DFT results

CSe2 (No. 136), at 2 GPa, started as P41212
functional: PET-MAD-S 1.6+D3(BJ) (machine-learned potential)
enthalpy relative to the P42/mnm phase: -21.81 meV/atom